- monoclinic Zr2AuGa2 (C2/m): r²SCAN permittivity at 633 nm (ε1) 1.4, permittivity at 633 nm (ε2) 17
- orthorhombic ScTiB4 (Immm): r²SCAN permittivity at 633 nm (ε1) 9.2, permittivity at 633 nm (ε2) 17
- tetragonal Sr5AuIn4 (P4/mmm): r²SCAN permittivity at 633 nm (ε1) -7.9, permittivity at 633 nm (ε2) 9.3
- Nb12IrIn3 (Pmmm): r²SCAN permittivity at 633 nm (ε1) -6.2, permittivity at 633 nm (ε2) 32
- Ti8IrPd3 (P4/mmm): r²SCAN permittivity at 633 nm (ε1) -1.4, permittivity at 633 nm (ε2) 28
- tetragonal LaMgGe (P4/nmm): r²SCAN permittivity at 633 nm (ε1) 17, permittivity at 633 nm (ε2) 23
- tetragonal Ca2Cu6Ge5 (I4/mmm): r²SCAN permittivity at 633 nm (ε1) -6.9, permittivity at 633 nm (ε2) 6.2
- cubic Sc6Pt13In4 (Im-3m): r²SCAN permittivity at 633 nm (ε1) 8.2, permittivity at 633 nm (ε2) 23
- Sn3As (Pmm2): r2SCAN+rVV10 permittivity at 633 nm (ε1) -23, permittivity at 633 nm (ε2) 27
- MgIn4Ga (C2/m): r²SCAN permittivity at 633 nm (ε1) -43, permittivity at 633 nm (ε2) 17
- TiNi2Cu (I4/mmm): r²SCAN permittivity at 633 nm (ε1) 8.4, permittivity at 633 nm (ε2) 32
- hexagonal Zr3RhPtAuZn3 (P-6): r²SCAN permittivity at 633 nm (ε1) 4.4, permittivity at 633 nm (ε2) 28
- orthorhombic ZrPt2Al4 (Pnma): r²SCAN permittivity at 633 nm (ε1) 4.2, permittivity at 633 nm (ε2) 20
- tetragonal SrCa2Zn (P4mm): r²SCAN permittivity at 633 nm (ε1) -9.2, permittivity at 633 nm (ε2) 4.8
- monoclinic AuTa2S6 (C2/m): r2SCAN+rVV10 permittivity at 633 nm (ε1) 9.2, permittivity at 633 nm (ε2) 3.9
- tetragonal LaAu4Cd2 (I4/mmm): r²SCAN permittivity at 633 nm (ε1) -5.4, permittivity at 633 nm (ε2) 22
- tetragonal BaRh2In2 (P4/nmm): r²SCAN permittivity at 633 nm (ε1) -5.4, permittivity at 633 nm (ε2) 18
- monoclinic Rh7Ga3 (C2/m): r²SCAN permittivity at 633 nm (ε1) -7.4, permittivity at 633 nm (ε2) 30
- monoclinic Rh2Al9 (P21/c): r²SCAN permittivity at 633 nm (ε1) 3.6, permittivity at 633 nm (ε2) 28
- half-Heusler MgCuSb: r²SCAN permittivity at 633 nm (ε1) 22, permittivity at 633 nm (ε2) 8.6
- monoclinic RuRh3Pt4 (C2/m): r²SCAN permittivity at 633 nm (ε1) -35, permittivity at 633 nm (ε2) 27
- monoclinic La8Co2Ru (C2/m): r²SCAN permittivity at 633 nm (ε1) -6.2, permittivity at 633 nm (ε2) 21
- tetragonal IrPdZnGa (P4mm): r²SCAN permittivity at 633 nm (ε1) -3.4, permittivity at 633 nm (ε2) 16
- YNi4Pd (F-43m): r²SCAN permittivity at 633 nm (ε1) -7.7, permittivity at 633 nm (ε2) 21
- hexagonal La5Pb3As (P63/mcm): r²SCAN permittivity at 633 nm (ε1) 8.9, permittivity at 633 nm (ε2) 17
- ScZrMnCo3 (R3m): r²SCAN permittivity at 633 nm (ε1) -0.04, permittivity at 633 nm (ε2) 28
- cubic HoNi4Au (F-43m): r²SCAN permittivity at 633 nm (ε1) -10, permittivity at 633 nm (ε2) 25
- tetragonal TiRh5Al4 (P4/mmm): r²SCAN permittivity at 633 nm (ε1) 2.0, permittivity at 633 nm (ε2) 17
- tetragonal FePt6Au (P4/mmm): r²SCAN permittivity at 633 nm (ε1) -18, permittivity at 633 nm (ε2) 28
- Y3NiPt2Pb3 (P-62m): r²SCAN permittivity at 633 nm (ε1) 3.8, permittivity at 633 nm (ε2) 21
- hexagonal Mg3Pd (P63cm): r²SCAN permittivity at 633 nm (ε1) -14, permittivity at 633 nm (ε2) 12
- orthorhombic La5PtSb2 (Pbam): r2SCAN+rVV10 permittivity at 633 nm (ε1) -0.33, permittivity at 633 nm (ε2) 12